| formula | space group | system | theory | work function [eV] |
|---|---|---|---|---|
| SrIrGe3 (001) | I4mm | terminated by a half-occupied layer of Ge, with Sr beneath | DFT-r2SCAN | 3.52 |
| Ta8V (100) | I4/mmm | d_slab = 9.7 Å | DFT-r2SCAN | 3.82 |
| CoRuGa2 (331) | Fm-3m | - | DFT-r2SCAN | 4.64 |
| LiIrB | Fddd | (010) surface, ending in B over 2 Ir | DFT-r2SCAN | 5.20 |